Calculated properties

Formula	Space group	Case	Method	Remark	Result
YIn(BO3)2	R-3, rhombohedral	at 600 kelvin	DFT-r2SCAN	-	lattice thermal conductivity within one 100 nm grain (a) 4.3 W/(m K); lattice thermal conductivity within one 100 nm grain (b) 4.3 W/(m K); lattice thermal conductivity within one 100 nm grain (c) 3.3 W/(m K)
Mn2Co2NiRhGa2	P-4m2	-	DFT-r2SCAN	-	energy of formation -0.40 eV/atom
Ba7SnBi2O2	I4/mmm, tetragonal	-	r²SCAN+rVV10	-	elastic constant (C11) 74.9 GPa; elastic constant (C12) 22.5 GPa; elastic constant (C13) 21.7 GPa; elastic constant (C33) 63.6 GPa; elastic constant (C44) 20.7 GPa; elastic constant (C66) 27.1 GPa
SrW2Se6	C2/m, monoclinic	-	DFT-PBEsol	-	energy of formation -0.58 eV/atom
Mn2Pd3O8	C2/m, monoclinic	-	r²SCAN+U	-	field gradient Vzz (Mn) 3.30 ×10²¹ V/m²; field gradient's asymmetry (Mn) 0.76; quadrupole coupling size (Mn) 26.4 MHz; highest NQR line (Mn) 7.25 MHz
Nd2US5	Pnma	-	DFT-HSE06	4f levels left out	calculated least direct gap 1.54 eV
AgHg2InS4	I-42m, tetragonal	(110) surface plane, terminated by Hg2S2 over AgInS2, from the bulk band edges	DFT-HSE06	-	surface electron affinity 5.46 eV
La2GaBi	Cmcm, orthorhombic	-	r²SCAN+rVV10	-	resistivity times mean free path along worst axis 241 ×10⁻¹⁶ Ω m²